Computed values

1. Hf-Sc-Pd-Au compound HfScPdAu3 (Imm2, No. 44): PBEsol volume 17.5 Å³ per atom
2. gallium aluminum phosphide (GaAl2P3) (C222, No. 21): vdW-DF3-opt2 volume 20.6 Å³ per atom
3. V2Fe (P-3m1), at 2.5 GPa: PBEsol volume 11.6 Å³ per atom
4. sodium ruthenium oxide (Na2Ru2O7) (C2/m, No. 12): r2SCAN volume 15.2 Å³ per atom
5. La2Ir3Si (R-3m): r2SCAN volume 18.7 Å³ per atom
6. V-Ag-Au compound VAgAu (C2/m, No. 12), superlattice period 2 + 2: PBEsol volume 15.8 Å³ per atom
7. neodymium indium oxide (NdInO) (P4/nmm, No. 129): r2SCAN volume 23.0 Å³ per atom
8. rubidium strontium lanthanum bromide (RbSr2LaBr8) (P2/m, No. 10): r²SCAN+rVV10 volume 38.6 Å³ per atom